Computed values

- sodium neodymium scandium telluride (Na$_3$NdSc$_2$Te$_6$) [C2/m]: r²SCAN+rVV10 with HSE06 band edges p type limit above valence band -0.10 eV, n type limit below conduction band -0.30 eV
- Bi4Ge3O12 [I-43d]: r²SCAN with HSE06 band edges p type limit above valence band 1.13 eV, n type limit below conduction band 1.19 eV
- mercury zinc sulfide (HgZn$_2$S$_3$) [Fdd2]: r²SCAN with HSE06 band edges p type limit above valence band -0.07 eV, n type limit below conduction band 0.08 eV
- Cd4Te3Se [R3m]: r²SCAN+rVV10 with HSE06 band edges p type limit above valence band -0.28 eV, n type limit below conduction band -0.59 eV
- delafossite silver aluminate [R$\bar{3}$m]: r²SCAN with HSE06 band edges p type limit above valence band -0.65 eV, n type limit below conduction band 0.57 eV